First-principles data

Formula	Space group	Method	Remark	Magnetic moment [μB/formula unit]
Cr2K3P3S12	P21/c, no. 14	rVV10	it relaxed far from the starting structure; in its own antiferromagnetic order	0.00
Na2O3Pb2	C2, no. 5	DFT-r2SCAN	-	0.00
indium oxide fluoride	Fddd, no. 70	DFT-r2SCAN	-	0.00
Li5Hg2As3Se12	P-4	DFT-r2SCAN	-	0.00
Cu2LiSe4V	Pma2, no. 28	r2SCAN+rVV10	-	0.00
CuMn3P4Sr2	P-4m2, no. 115	DFT-HSE06	another spin order may be lower	13.69
X2-scandium monosilicate	-	r2SCAN+rVV10	-	0.00
FeNi9Zr2	P4/mmm, no. 123	SOGGA	another spin order may be lower	4.80
Li2P2S6	C2/m, no. 12	r2SCAN+D4	-	0.00
MnPt2Ta	Fmmm, no. 69	DFT-PBEsol	another spin order may be lower	2.69
AlCuPdS4Sr	I-4, no. 82	DFT-HSE06	-	0.00
ScSiW	P-62m, no. 189	DFT-r2SCAN	the magnetic order is undecided	0.55